DFT results

DFT (r2SCAN) predicts that Al₃N₂As (P3m1, No. 156) (on the lattice of Ga3N2As) (remark: without LO-TO splitting) has a maximum zone-center phonon frequency (no LO-TO splitting) of 740 cm⁻¹.
PET-OMAD-S (machine-learned potential) gives TaRb₂SI₅ (I4mm, No. 107) (remark: without LO-TO splitting) a maximum zone-center phonon frequency (no LO-TO splitting) of 469 cm⁻¹.